With DFT (r2SCAN), we obtain for In4Ag2Sr (space group Pnma) a V/N of 24.4 Å^3/atom. Calculations on TiRh2Ge (space group I4/mmm) with DFT (r2SCAN) yield a V/N of 14.1 Å^3/atom. Calculations on Rb3Y2(AsO4)3 (space group R-3c) with DFT (r2SCAN) yield a V/N of 17.4 Å^3/atom. Calculations on BaCaCdSb2 (space group Cmc21) (+3% uniaxial strain along [100]) with hybrid DFT (HSE06) yield a V/N of 33.8 Å^3/atom. Calculations on TiLi2GeO5 (space group P4/nmm) with DFT (r2SCAN) yield a V/N of 10.7 Å^3/atom. With DFT (r2SCAN), we obtain for Fe2YbSi2 (space group I4/mmm) a V/N of 15.3 Å^3/atom. Calculations on rock salt BiY (space group Fm-3m) with r2SCAN+rVV10 yield a V/N of 31.1 Å^3/atom. With DFT (r2SCAN), we obtain for GaTa4Ge (space group P4/mcc) a V/N of 16.7 Å^3/atom.